{"formula": "MnTaO2N", "sg": "Cc", "xc": "r²SCAN+rVV10", "volume of the unit cell (Z = 4) [Å³]": 228.2}
{"formula": "trigonal CrPV", "sg": "P3̄1m", "xc": "DFT (r2SCAN)", "volume of the unit cell (Z = 6) [Å³]": 255.1}
{"formula": "triclinic BC₃Sc₄Ta₂", "sg": "P1", "xc": "DFT (r2SCAN)", "conventional cell volume [Å³]": 150.0, "number of formula units Z": 1}
{"formula": "monoclinic Ba₃Mo₂O₈", "sg": "C2", "xc": "r²SCAN+U", "cell volume [Å³]": 439.4, "number of formula units Z": 2, "volume per atom [Å³]": 16.90}
{"formula": "GaS", "sg": "R-3m", "xc": "rVV10", "volume of the conventional unit cell (hexagonal axes) [Å³]": 269.6, "number of atoms in the cell": 12}
{"formula": "tetragonal CaFeHP", "sg": "P4/nmm", "xc": "DFT (r2SCAN)", "cell volume V (Z = 2) [Å³]": 117.6}
{"formula": "monoclinic K₃MnO₁₇Ti₇", "sg": "Cm", "xc": "PBE+U", "cell volume V (Z = 2) [Å³]": 740.3}
{"formula": "rock-salt MgSe", "sg": "Fm3̄m", "xc": "DFT (r2SCAN)", "conventional cell volume [Å³]": 163.1, "number of atoms in the cell": 8}
{"formula": "orthorhombic Ge₈Mo₃V", "sg": "Immm", "xc": "PET-OMAD-S (machine-learned potential)", "cell volume V [Å³]": 352.1, "number of formula units Z": 2, "volume per atom [Å³]": 14.67}
{"formula": "xenotime ErO₄P", "xc": "r²SCANh", "conventional cell volume (Z = 4) [Å³]": 277.2}
{"formula": "MoGaSb", "sg": "I4mm", "xc": "AM05", "unit cell volume (Z = 2) [Å³]": 102.5}
{"formula": "monoclinic ZrO2", "sg": "P21/c", "xc": "r²SCAN+D3(BJ)-ATM", "volume of the conventional unit cell (12 atoms) [Å³]": 140.7}
{"formula": "Ta3Nb3Sb2", "sg": "P4mm", "xc": "DFT (r2SCAN)", "volume of the unit cell (8 atoms) [Å³]": 163.4}
{"formula": "orthorhombic Ag₃Au₂Cu₂", "sg": "Cmmm", "xc": "PET-OMAD-S (machine-learned potential)", "unit cell volume [Å³]": 213.7, "number of atoms in the cell": 14, "volume per atom [Å³]": 15.26}
{"formula": "monoclinic ClITh", "sg": "P2₁/m", "xc": "r²SCAN+rVV10", "conventional cell volume [Å³]": 190.6, "number of formula units Z": 2, "volume per atom [Å³]": 31.77}
{"formula": "tetragonal Ag₂InZn", "sg": "I4̄m2", "xc": "MACE-MPA-0 (machine-learned potential)", "cell volume V [Å³]": 148.3, "number of formula units Z": 2}
{"formula": "wurtz-stannite CdCu₂S₄Si", "xc": "DFT (PBEsol)", "unit cell volume (Z = 2) [Å³]": 298.5}
{"formula": "YScGa2N4", "sg": "P4mm", "xc": "DFT (PBEsol)", "volume of the conventional unit cell [Å³]": 91.09, "number of formula units Z": 1}
{"formula": "tetragonal Li₂S₂Zn", "sg": "P4̄m2", "xc": "r²SCAN+rVV10", "unit cell volume [Å³]": 87.55, "number of formula units Z": 1}
{"formula": "HfTa2C", "sg": "Amm2", "xc": "DFT (PBEsol)", "volume of the conventional unit cell [Å³]": 124.9, "number of atoms in the cell": 8}
{"formula": "RaSi2O2N2", "sg": "Pbcn", "xc": "DFT (r2SCAN)", "unit cell volume [Å³]": 385.6, "number of formula units Z": 4}
{"formula": "tetragonal CoGa₂", "sg": "P4/mmm", "xc": "DFT (r2SCAN)", "cell volume (Z = 1) [Å³]": 42.00, "volume per atom [Å³]": 14.00}
{"formula": "monoclinic Ag₃FS₂SeTe", "sg": "Cm", "xc": "hybrid DFT (HSE06)", "unit-cell volume [Å³]": 403.2, "number of atoms in the cell": 16}
{"formula": "Ba4MnCu4Al", "sg": "P21/m", "xc": "r²SCAN+rVV10", "unit cell volume (20 atoms) [Å³]": 613.2, "volume per atom [Å³]": 30.66}
{"formula": "orthorhombic CoCu₇", "sg": "Fmmm", "xc": "DFT (PBEsol)", "volume of the unit cell [Å³]": 358.6, "number of atoms in the cell": 32}
{"formula": "trigonal C₂KPtRb", "sg": "P3̄m1", "xc": "DFT (r2SCAN)", "unit cell volume [Å³]": 250.8, "number of atoms in the cell": 10, "volume per atom [Å³]": 25.08}
{"formula": "tetragonal Pd₃Zn", "sg": "I4/mmm", "xc": "DFT (r2SCAN)", "unit cell volume (Z = 4) [Å³]": 232.2, "volume per atom [Å³]": 14.51}
{"formula": "SrLaPt2As2", "sg": "P-3m1", "xc": "DFT (r2SCAN)", "unit cell volume (6 atoms) [Å³]": 138.8, "volume per atom [Å³]": 23.13}
{"formula": "Ti4AlC2N3", "sg": "R3m", "xc": "DFT (r2SCAN)", "unit cell volume (hexagonal axes, Z = 3) [Å³]": 287.0}
{"formula": "orthorhombic MgRhZr", "sg": "Pnma", "xc": "PET-MAD-S 1.6 (machine-learned potential)", "unit cell volume [Å³]": 215.9, "number of formula units Z": 4}
{"formula": "tetragonal Cs₂F₄V", "sg": "I4/mmm", "xc": "SCAN+rVV10", "unit cell volume (Z = 2) [Å³]": 261.4}
{"formula": "triclinic C₁₄H₁₄N₄O₆", "sg": "P1̄", "xc": "HSE06+D3(BJ)", "volume of the unit cell (Z = 1) [Å³]": 341.9}